DFT results

- KPZn (space group P63/mmc), gap: HSE06, wavelength: 589, thickness: 500: r2SCAN+rVV10 calculated Kane energy of the transition across the least direct gap 4.64 eV